DFT results

Compound	Space group	Theory	Result
ZnGeO3	No. 62	r2SCAN	unit cell volume (20 atoms) 185.2 Å³
Pb2GeSn	No. 25	PBEsol	volume of the conventional unit cell 137.6 Å³; number of formula units Z 1
Co5Ba5O14	No. 164	r2SCAN+rVV10	cell volume V (24 atoms) 322.3 Å³
ScYBN3	No. 156	PBE	unit cell volume (Z = 1) 63.21 Å³
InRh3Tm2	No. 164	r2SCAN	volume of the conventional unit cell 214.8 Å³; number of formula units Z 2
GaZn2Ca3	No. 164	r2SCAN	unit-cell volume (Z = 2) 291.6 Å³
Na2MoO4	Fd-3m	r2SCAN	conventional cell volume (56 atoms) 745.4 Å³
NbCrN2	No. 166	PBEsol	unit cell volume (hexagonal axes, Z = 3) 113.2 Å³
TaGaSe4	No. 10	rev-vdW-DF2	volume of the unit cell 142.6 Å³; number of formula units Z 1
Ge2Sn	Imm2	r2SCAN	conventional cell volume 320.5 Å³; number of atoms in the cell 12
LaRuZnB2	I-4m2	mBEEF	cell volume (Z = 2) 148.4 Å³
Th4Sm2LaN7	No. 1	r2SCAN	conventional cell volume 239.7 Å³; number of formula units Z 1; volume per atom 17.12 Å³
rock salt SnTe	-	r2SCAN+rVV10	unit-cell volume 253.5 Å³; number of formula units Z 4; volume per atom 31.69 Å³
TiZr2Al4O12	No. 148	rigid-ion Morse (force field)	volume of the conventional unit cell (hexagonal axes) 570.5 Å³; number of atoms in the cell 57
YCo3B2	P6/mmm	PBE	cell volume V (6 atoms) 65.48 Å³
GaCuSiO4	No. 74	PBEsol	volume of the unit cell (28 atoms) 272.6 Å³
AuNaRbAs	No. 40	LDA	unit cell volume 422.5 Å³; number of atoms in the cell 16
HgHfS2	No. 166	SCAN	conventional cell volume (hexagonal axes) 328.2 Å³; number of atoms in the cell 12
Ga2Pt3Sr	No. 191	TM	cell volume 108.5 Å³; number of atoms in the cell 6; volume per atom 18.08 Å³
RhMo2Ta3	No. 123	r2SCAN	volume of the conventional unit cell (Z = 1) 98.89 Å³
Zr2CaN3	No. 164	r2SCAN	cell volume V 76.80 Å³; number of atoms in the cell 6; volume per atom 12.80 Å³
TlY(AsO4)2	I-4m2	r2SCAN	unit cell volume 314.9 Å³; number of atoms in the cell 24; volume per atom 13.12 Å³
ZnCd4Se2Te3	No. 160	PET-OMat-S+D3(BJ) (machine-learned potential)	cell volume (hexagonal axes) 927.4 Å³; number of formula units Z 3
SiGe	No. 194	PBE	unit-cell volume 73.48 Å³; number of formula units Z 2; volume per atom 18.37 Å³
Ba4PBr5	No. 71	MACE-MPA-0+D3(BJ) (machine-learned potential)	unit cell volume (20 atoms) 771.0 Å³
CrTiC2	No. 166	PET-OMAD-S (machine-learned potential)	volume of the conventional unit cell (hexagonal axes, Z = 3) 107.4 Å³
AuPbF5	No. 2	PBEsol	conventional cell volume (Z = 1) 143.9 Å³
2H-Ge	-	PBEsol	volume of the conventional unit cell 91.09 Å³; number of atoms in the cell 4
KInO2	R-3m	r2SCAN	unit cell volume (hexagonal axes) 173.8 Å³; number of formula units Z 3
HgTlRbS2	No. 13	r2SCAN+rVV10	cell volume (10 atoms) 317.2 Å³
SnGd3O	No. 221	r2SCAN	unit cell volume (5 atoms) 113.1 Å³
rock salt InAs	No. 225	PBEsol	volume of the unit cell 179.8 Å³; number of atoms in the cell 8